First-principles data

Q: What does LDA give for monoclinic Nb$_2$TaSiGe$_5$ [C2, monoclinic] (-2.4% (001) biaxial strain)?
A: The density of states N(E) averaged over approximately E$_F$ ± 0.2 eV is 0.410 states/eV per atom.